Simulation summary

compound	symmetry	method	result
C$_{2}$H$_{6}$BaN$_{8}$O$_{4}$	C2/c	r2SCAN+rVV10	G-modulus 16.9 GPa; E-modulus 44.1 GPa; Poisson coefficient 0.31; volumetric mass density 2.74 g/cm^3; incompressibility K 35.9 GPa; universal anisotropy 1.5
hexagonal pentatitanium trisilicide	-	r²SCAN	Wulff-averaged surface energy 2.27 J/m^2; Wulff area ratio A$_{hkl}$/A$_{total}$ for the dominant form 33 %; equilibrium crystal shape (ECS) flatness 1.15; elongation ratio of the Wulff shape 1; sphericity (Wulff construction) 0.97; formation energy ΔE$_{f}$ for a 5 nm crystallite -0.533 eV/atom
Ga1 La3	P6$_{3}$/mmc	r²SCAN	G-modulus 17.9 GPa; E-modulus 46.6 GPa; Poisson coefficient 0.30; volumetric mass density 6.72 g/cm^3; incompressibility K 39.5 GPa; universal anisotropy 0.45
C$_{7}$H$_{7}$KO$_{6}$S	P$\bar{1}$	r2SCAN+rVV10	m*$_{DOS}$ (electrons) 5.6 m₀; effective density of states in the conduction band at room temperature 3.3e+20 cm^-3; splitting between the lowest and second-lowest conduction bands 0.07 eV; m$_{h}$* 3.6 m₀; hole density-of-states effective mass 6.6 m₀; N$_{v}$ at room temperature 4.3e+20 cm^-3